Q: What does r²SCAN give for CsRb2In6 (No. 123)?
A: The volume of the unit cell (Z = 1) is 391.8 Å³.

Task: estimate the MACE-MPA-0 (machine-learned potential) result for SnSiO4 (I41/amd).
Answer: volume of the unit cell 263.2 Å³, number of atoms in the cell 24 and volume per atom 10.97 Å³

Task: estimate the MS-PBEl result for NaSrInF6 (No. 149).
Answer: volume of the unit cell 151.1 Å³ and number of formula units Z 1

Task: estimate the PET-OMat-S (machine-learned potential) result for In6AsSb5 (No. 47).
Answer: volume of the unit cell (12 atoms) 325.7 Å³

Q: What does LDA+U give for MnO (R-3m)?
A: The volume of the unit cell (hexagonal axes) is 62.47 Å³ and the number of atoms in the cell is 6.

Task: estimate the GGA-PBEsol result for Sn2LaPt (Cmcm).
Answer: volume of the unit cell (Z = 4) 378.9 Å³

Task: estimate the HSE result for Hf4NbWAl6 (C2/m).
Answer: volume of the unit cell (24 atoms) 424.5 Å³

Q: What does r2SCAN+rVV10 give for Ba2CaMoO6 (No. 87)?
A: The volume of the unit cell is 291.8 Å³ and the number of formula units Z is 2.

Q: What does GGA-PBE give for CaPbSn2O6 (No. 123)?
A: The volume of the unit cell is 140.3 Å³ and the number of formula units Z is 1.

Q: What does SOGGA give for MgLaY (I4mm)?
A: The volume of the unit cell (24 atoms) is 704.7 Å³.

Task: estimate the r²SCAN result for Pt4Au5 (No. 139).
Answer: volume of the unit cell (18 atoms) 296.1 Å³

Task: estimate the r2SCAN+SOC result for MoTa2W3 (P2/m).
Answer: volume of the unit cell 98.58 Å³ and number of formula units Z 1

Task: estimate the PET-OMat-S (machine-learned potential) result for beta-iron monoboride.
Answer: volume of the unit cell (Z = 4) 63.76 Å³

Q: What does GGA-PBEsol give for NbNO (No. 109)?
A: The volume of the unit cell (Z = 4) is 158.6 Å³ and the volume per atom is 13.21 Å³.

Task: estimate the optB88-vdW result for Lu2PbI2 (No. 166).
Answer: volume of the unit cell (hexagonal axes) 519.6 Å³, number of formula units Z 3 and volume per atom 34.64 Å³

Q: What does PBE+U give for Li2ZnV2O7 (No. 113)?
A: The volume of the unit cell (24 atoms) is 378.5 Å³ and the volume per atom is 15.77 Å³.

Task: estimate the r2SCAN+SOC result for ZrInSeS (No. 160).
Answer: volume of the unit cell (hexagonal axes) 296.9 Å³, number of atoms in the cell 12 and volume per atom 24.74 Å³

Task: estimate the Stillinger-Weber (force field) result for CdZnS2 (No. 160).
Answer: volume of the unit cell (hexagonal axes) 531.5 Å³ and number of atoms in the cell 24

Task: estimate the r²SCAN result for Be3CdS2Se2 (No. 160).
Answer: volume of the unit cell (hexagonal axes) 437.8 Å³ and number of atoms in the cell 24

Q: What does rev-vdW-DF2 give for Ba2SrNa (No. 216)?
A: The volume of the unit cell is 849.2 Å³ and the number of formula units Z is 4.

Q: What does GGA-PBEsol give for CdZnSe2 (No. 160)?
A: The volume of the unit cell (hexagonal axes) is 302.3 Å³ and the number of formula units Z is 3.

Q: What does GGA-PBEsol give for TaNbCo6 (No. 123)?
A: The volume of the unit cell is 92.41 Å³ and the number of formula units Z is 1.

Task: estimate the r2SCAN+D3(BJ) result for lanthanum ditelluride (No. 59).
Answer: volume of the unit cell 190.4 Å³ and number of formula units Z 2

Q: What does rSCAN give for WN (Pnma)?
A: The volume of the unit cell (Z = 4) is 80.72 Å³.

Q: What does GGA-PBEsol give for monoclinic caustic soda (No. 11)?
A: The volume of the unit cell is 62.84 Å³ and the number of formula units Z is 2.

Q: What does GGA-PBEsol give for SrRu2O6 (P-31m)?
A: The volume of the unit cell (Z = 1) is 121.3 Å³.

Task: estimate the rev-vdW-DF2 result for In2TeSe (No. 156).
Answer: volume of the unit cell 262.9 Å³ and number of formula units Z 2

Q: What does r²SCAN give for K2(AsF6)F (Cmcm)?
A: The volume of the unit cell (40 atoms) is 692.0 Å³.

Task: estimate the GGA-PBEsol result for MgTi2Pd3 (No. 123).
Answer: volume of the unit cell 91.18 Å³ and number of formula units Z 1

Q: What does PBEsol+D3(BJ) give for bismuth sulphide (No. 166)?
A: The volume of the unit cell (hexagonal axes, Z = 3) is 359.7 Å³ and the volume per atom is 23.98 Å³.

Task: estimate the GGA-PBE result for Ag2CoPb (Fm-3m) (remark: not the ground state).
Answer: volume of the unit cell 302.5 Å³ and number of atoms in the cell 16

Q: What does MACE-MPA-0 (machine-learned potential) give for B2 CoAl (Pm-3m)?
A: The volume of the unit cell (Z = 1) is 23.16 Å³.